Computed values

Ba2Zr2Si3O12 [P213] by r2SCAN shifted to the HSE06 gap → n<sub>∞</sub> 1.77, optical permittivity ε<sub>opt</sub> 3.12, refractive index at 589 nm 1.79, Abbe number 49, E<sub>onset</sub> (direct absorption, α = 1/μm) 6.31 eV, calculated optical absorption onset relative to E<sub>g</sub> 0.17 eV
Ni3O4 [Cmmm] by r2SCAN+U shifted to the HSE06 gap → n<sub>∞</sub> 2.51, optical permittivity ε<sub>opt</sub> 6.30, refractive index at 589 nm 2.77, double refraction at long wavelengths 0.261, birefringence at a wavelength of 589 nm 0.364, E<sub>onset</sub> (direct absorption, α = 1/μm) 2.65 eV
Li<sub>2</sub>Sr<sub>4</sub>Si<sub>4</sub>ON<sub>8</sub> [P4/mnc] by r2SCAN shifted to the HSE06 gap → n<sub>∞</sub> 2.03, optical permittivity ε<sub>opt</sub> 4.11, refractive index at 589 nm 2.07, double refraction at long wavelengths 0.013, birefringence at a wavelength of 589 nm 0.015, Abbe number 31
Sr3MgRu2O9 [P21/c] by r2SCAN shifted to the HSE06 gap → n<sub>∞</sub> 2.42, optical permittivity ε<sub>opt</sub> 5.86, refractive index at 589 nm 2.67, double refraction at long wavelengths 0.041, birefringence at a wavelength of 589 nm 0.084, E<sub>onset</sub> (direct absorption, α = 1/μm) 2.70 eV
C24H28F10N2O6 [P-1] by r2SCAN+rVV10 shifted to the HSE06 gap → n<sub>∞</sub> 1.61, optical permittivity ε<sub>opt</sub> 2.60, refractive index at 589 nm 1.64, double refraction at long wavelengths 0.216, birefringence at a wavelength of 589 nm 0.242, Abbe number 33
Ra2Cu2CmNbO8 [P4/mmm] by r2SCAN shifted to the HSE06 gap → n<sub>∞</sub> 2.36, optical permittivity ε<sub>opt</sub> 5.57, refractive index at 589 nm 2.67, double refraction at long wavelengths 0.334, birefringence at a wavelength of 589 nm 0.659, E<sub>onset</sub> (direct absorption, α = 1/μm) 2.14 eV
Cs<sub>8</sub>As<sub>2</sub>Te [Immm] by r2SCAN+rVV10 shifted to the HSE06 gap → n<sub>∞</sub> 2.48, optical permittivity ε<sub>opt</sub> 6.13, refractive index at 589 nm 2.83, double refraction at long wavelengths 0.065, birefringence at a wavelength of 589 nm 0.373, E<sub>onset</sub> (direct absorption, α = 1/μm) 1.50 eV
RbHP2O6 [C2/c] by r2SCAN shifted to the HSE06 gap → n<sub>∞</sub> 1.52, optical permittivity ε<sub>opt</sub> 2.30, refractive index at 589 nm 1.52, double refraction at long wavelengths 0.062, birefringence at a wavelength of 589 nm 0.064, Abbe number 84
KAlTe<sub>2</sub> [C2/c] by r2SCAN+rVV10 shifted to the HSE06 gap → n<sub>∞</sub> 2.30, optical permittivity ε<sub>opt</sub> 5.30, refractive index at 589 nm 2.45, double refraction at long wavelengths 0.038, birefringence at a wavelength of 589 nm 0.061, Abbe number 11
Rb<sub>3</sub>OsH<sub>7</sub> [Fmm2] by r2SCAN shifted to the HSE06 gap → n<sub>∞</sub> 1.80, optical permittivity ε<sub>opt</sub> 3.24, refractive index at 589 nm 1.84, double refraction at long wavelengths 0.030, birefringence at a wavelength of 589 nm 0.040, Abbe number 28
C<sub>14</sub>H<sub>14</sub>Br<sub>2</sub>O<sub>2</sub>Se [P-1] by r2SCAN+rVV10 shifted to the HSE06 gap → n<sub>∞</sub> 1.97, optical permittivity ε<sub>opt</sub> 3.90, refractive index at 589 nm 2.12, double refraction at long wavelengths 0.265, birefringence at a wavelength of 589 nm 0.402, Abbe number 6.7
BaNd2BeO5 [P21/c] by r2SCAN shifted to the HSE06 gap → n<sub>∞</sub> 2.02, optical permittivity ε<sub>opt</sub> 4.07, refractive index at 589 nm 2.05, double refraction at long wavelengths 0.034, birefringence at a wavelength of 589 nm 0.036, Abbe number 44
Na2BaCaCl6 [R3] by r2SCAN+rVV10 shifted to the HSE06 gap → n<sub>∞</sub> 1.64, optical permittivity ε<sub>opt</sub> 2.68, refractive index at 589 nm 1.66, double refraction at long wavelengths 0.011, birefringence at a wavelength of 589 nm 0.012, Abbe number 46
ThCoSb [F-43m] by r2SCAN shifted to the HSE06 gap+SOC → n<sub>∞</sub> 4.19, optical permittivity ε<sub>opt</sub> 17.5, refractive index at 589 nm 6.15, E<sub>onset</sub> (direct absorption, α = 1/μm) 1.59 eV, calculated optical absorption onset relative to E<sub>g</sub> 0.54 eV, E<sub>onset</sub> (direct absorption, α = 10/μm) 1.88 eV
Sr3AlHO4 [I4/mcm] by r2SCAN shifted to the HSE06 gap → n<sub>∞</sub> 1.81, optical permittivity ε<sub>opt</sub> 3.29, refractive index at 589 nm 1.84, double refraction at long wavelengths 0.005, birefringence at a wavelength of 589 nm 0.005, Abbe number 44
SrMg<sub>14</sub>MnO<sub>16</sub> [Pmmm] by r2SCAN+U shifted to the HSE06 gap → n<sub>∞</sub> 1.75, optical permittivity ε<sub>opt</sub> 3.05, refractive index at 589 nm 1.77, double refraction at long wavelengths 0.019, birefringence at a wavelength of 589 nm 0.022, Abbe number 51
β-sodium metaaluminate by r2SCAN shifted to the HSE06 gap → n<sub>∞</sub> 1.55, optical permittivity ε<sub>opt</sub> 2.41, refractive index at 589 nm 1.56, double refraction at long wavelengths 0.008, birefringence at a wavelength of 589 nm 0.009, Abbe number 58; vs lab value: refractive index 1.566 (at 589 nm)
elpasolite cesium lithium yttrium bromide by r2SCAN+rVV10 shifted to the HSE06 gap → n<sub>∞</sub> 1.80, optical permittivity ε<sub>opt</sub> 3.25, refractive index at 589 nm 1.84, Abbe number 32, E<sub>onset</sub> (direct absorption, α = 1/μm) 5.44 eV, calculated optical absorption onset relative to E<sub>g</sub> 0.16 eV
Fr<sub>2</sub>RbMoF<sub>6</sub> [Fm-3m] by r2SCAN+U shifted to the HSE06 gap → n<sub>∞</sub> 1.59, optical permittivity ε<sub>opt</sub> 2.53, refractive index at 589 nm 1.61, Abbe number 63, E<sub>onset</sub> (direct absorption, α = 1/μm) 6.85 eV, calculated optical absorption onset relative to E<sub>g</sub> 3.17 eV
Pd<sub>2</sub>SnO<sub>6</sub> [C2/m] by r2SCAN+rVV10 shifted to the HSE06 gap → n<sub>∞</sub> 2.58, optical permittivity ε<sub>opt</sub> 6.67, refractive index at 589 nm 2.76, double refraction at long wavelengths 0.567, birefringence at a wavelength of 589 nm 0.657, Abbe number 11
Mn(NH<sub>3</sub>)<sub>2</sub>I<sub>2</sub> [C2/m] by r2SCAN+U+rVV10 shifted to the HSE06 gap → n<sub>∞</sub> 1.89, optical permittivity ε<sub>opt</sub> 3.56, refractive index at 589 nm 1.94, double refraction at long wavelengths 0.122, birefringence at a wavelength of 589 nm 0.138, Abbe number 24
Ba<sub>3</sub>WO<sub>5</sub>Br<sub>2</sub> [Cmcm] by r2SCAN shifted to the HSE06 gap → n<sub>∞</sub> 1.87, optical permittivity ε<sub>opt</sub> 3.51, refractive index at 589 nm 1.91, double refraction at long wavelengths 0.031, birefringence at a wavelength of 589 nm 0.036, Abbe number 38
SrDyIO<sub>6</sub> [P-31c] by r2SCAN shifted to the HSE06 gap → n<sub>∞</sub> 1.78, optical permittivity ε<sub>opt</sub> 3.16, refractive index at 589 nm 1.80, double refraction at long wavelengths 0.072, birefringence at a wavelength of 589 nm 0.076, Abbe number 46
ordered Ba<sub>0.75</sub>Sr<sub>0.25</sub>O [Cmmm] by r2SCAN shifted to the HSE06 gap → n<sub>∞</sub> 1.90, optical permittivity ε<sub>opt</sub> 3.62, refractive index at 589 nm 1.95, double refraction at long wavelengths 0.001, birefringence at a wavelength of 589 nm 0.001, Abbe number 28